Calculated properties

Q: What does r2SCAN meta-GGA give for Al1 La1 Mg1 Zn2 [I-4m2, no. 119]?
A: The density of states at the Fermi energy is 0.48 per eV per atom.

Q: What does r2SCAN meta-GGA give for NbVSb4 [Cm]?
A: The density of states at the Fermi energy is 0.16 per eV per atom.

Task: estimate the r2SCAN meta-GGA result for Mo2 Ni6 P3 [Pmmn, no. 59].
Answer: density of states at the Fermi energy 0.62 per eV per atom

Q: What does r2SCAN meta-GGA give for Fe2Al [Cmcm]?
A: The density of states at the Fermi energy is 0.45 per eV per atom.

Q: What does r2SCAN meta-GGA give for Au1 N1 Zr2 [Cmcm, no. 63]?
A: The density of states at the Fermi energy is 0.26 per eV per atom.

Task: estimate the r2SCAN+rVV10 result for Bi2 Eu1 [Cmcm, no. 63].
Answer: density of states at the Fermi energy 0.48 per eV per atom

Task: estimate the r2SCAN meta-GGA result for Ba2 Hf1 O6 Y1 [Fm-3m, no. 225].
Answer: density of states at the Fermi energy 0.53 per eV per atom

Q: What does r2SCAN meta-GGA give for Co6 Cr5 Mn1 [Cmmm, no. 65]?
A: The density of states at the Fermi energy is 0.59 per eV per atom.